compound	space group	theory	total spin moment [μB/formula unit]
Cs3GdCl6	P21/c	GGA-PBE	7.0